First-principles data

Q: What does r²SCAN give for In₅AgSr (P4/mmm)?
A: The average Sr Bader charge is 1.25 e, the average Ag Bader charge is -0.57 e and the average In Bader charge is -0.14 e.

Task: estimate the r²SCAN result for Sc4NiPd3 (P4/mmm).
Answer: average Sc Bader charge 1.57 e, average Ni Bader charge -1.54 e and average Pd Bader charge -1.58 e

Q: What does r²SCAN+U give for SrBiMnFeO6 (R3)?
A: The average Sr Bader charge is 1.63 e, the average Bi Bader charge is 1.95 e, the average Mn Bader charge is 1.99 e, the average Fe Bader charge is 1.94 e and the average O Bader charge is -1.25 e.

Q: What does r²SCAN give for CaSeO3 (P21/m)?
A: The average Ca Bader charge is 1.68 e, the average Se Bader charge is 2.01 e and the average O Bader charge is -1.23 e.

Q: What does r²SCAN give for Zn₅MgSr₂ (Cmcm)?
A: The average Sr Bader charge is 1.30 e, the average Mg Bader charge is 0.63 e and the average Zn Bader charge is -0.64 e.

Task: estimate the r²SCAN result for GaLi₂BS₄ (I-4).
Answer: average Li Bader charge 0.89 e, average Ga Bader charge 1.30 e, average B Bader charge 1.65 e and average S Bader charge -1.18 e

Q: What does r²SCAN give for ScPtZn4 (P6/mmm)?
A: The average Sc Bader charge is 1.56 e, the average Pt Bader charge is -1.30 e and the average Zn Bader charge is -0.07 e.

Q: What does r²SCAN give for Ti2NH (P3m1)?
A: The average Ti Bader charge is 1.36 e, the average N Bader charge is -1.87 e and the average H Bader charge is -0.82 e.

Task: estimate the r²SCAN result for YCoC₆N₆ (P6₃/mmc).
Answer: average Y Bader charge 2.36 e, average Co Bader charge 1.02 e, average C Bader charge 0.95 e and average N Bader charge -1.51 e

Q: What does r²SCAN give for Zn₂Pt₈Ta (C2/m)?
A: The average Ta Bader charge is 1.88 e, the average Pt Bader charge is -0.41 e and the average Zn Bader charge is 0.70 e.

Q: What does r²SCAN give for Ni2Pd5Cu (I4/mmm)?
A: The average Ni Bader charge is 0.36 e, the average Pd Bader charge is -0.20 e and the average Cu Bader charge is 0.28 e.

Task: estimate the r²SCAN result for Au₂Ag₃Pd₄ (C2/m).
Answer: average Pd Bader charge -0.06 e, average Ag Bader charge 0.19 e and average Au Bader charge -0.17 e

Q: What does r²SCAN give for Pb₃Zr₅Ge (P6₃/mcm)?
A: The average Zr Bader charge is 1.18 e, the average Pb Bader charge is -1.49 e and the average Ge Bader charge is -1.41 e.

Q: What does r²SCAN give for Zn₄AgTi (P6/mmm)?
A: The average Ti Bader charge is 1.29 e, the average Ag Bader charge is -0.39 e and the average Zn Bader charge is -0.23 e.

Q: What does r²SCAN+U give for RuCe₆Br₁₀ (P-1)?
A: The average Ce Bader charge is 1.61 e, the average Ru Bader charge is -2.33 e and the average Br Bader charge is -0.73 e.

Q: What does r²SCAN give for ZnIrNiZr (I-4m2)?
A: The average Zr Bader charge is 1.68 e, the average Ni Bader charge is -0.37 e, the average Ir Bader charge is -1.49 e and the average Zn Bader charge is 0.18 e.

Q: What does r²SCAN give for Fe₅Mn₅Si₂C₂ (Cmcm)?
A: The average Mn Bader charge is 0.51 e, the average Fe Bader charge is 0.21 e, the average Si Bader charge is -0.45 e and the average C Bader charge is -1.35 e.

Task: estimate the r²SCAN result for Nb₃ZnBa₄O₁₂ (Im-3m).
Answer: average Ba Bader charge 1.59 e, average Zn Bader charge 1.38 e, average Nb Bader charge 2.70 e and average O Bader charge -1.32 e

Q: What does r²SCAN give for Cu₃Ir (R-3m)?
A: The average Ir Bader charge is -0.29 e and the average Cu Bader charge is 0.10 e.

Task: estimate the r²SCAN result for RhMg₂Ge₂ (C2/m).
Answer: average Mg Bader charge 1.60 e, average Rh Bader charge -1.44 e and average Ge Bader charge -0.88 e

Task: estimate the r²SCAN result for Sr3Ir8B6 (Fmmm).
Answer: average Sr Bader charge 1.39 e, average Ir Bader charge -0.55 e and average B Bader charge 0.04 e

Q: What does r²SCAN+rVV10 give for NH4OsCl6 (P-1)?
A: The average N Bader charge is -1.13 e, the average H Bader charge is 0.49 e, the average Os Bader charge is 1.72 e and the average Cl Bader charge is -0.43 e.

Task: estimate the r²SCAN+rVV10 result for Bi₅La₄Sr (Immm).
Answer: average Sr Bader charge 1.38 e, average La Bader charge 1.55 e and average Bi Bader charge -1.51 e

Q: What does r²SCAN+rVV10 give for AlSeCl (C2/m)?
A: The average Al Bader charge is 2.31 e, the average Se Bader charge is -1.48 e and the average Cl Bader charge is -0.83 e.